Simulation summary

With DFT-PBEsol, we obtain for Ti4MoCN4 in I4/mmm a unit cell volume (20 atoms) of 189.6 Å³.

With r²SCAN+rVV10, we obtain for Mg2FeRu3Os2Si8 in P-1 a volume of the conventional unit cell (Z = 2) of 438.4 Å³ and a volume per atom of 13.70 Å³.